Li2MgB4C4 in P2/c / r2SCAN+rVV10 / net magnetic moment: 0.00 μB per formula unit
triclinic SrP8 in P-1, No. 2 / r2SCAN / total magnetic moment: 0.00 μB/formula unit
triclinic WGa24B7N32 in P1, No. 1 / r2SCAN / total spin moment: 3.00 μB/formula unit
orthorhombic Nb3Sc2Si4 in Cmcm, No. 63 / r2SCAN / net magnetic moment: 0.00 μB per formula unit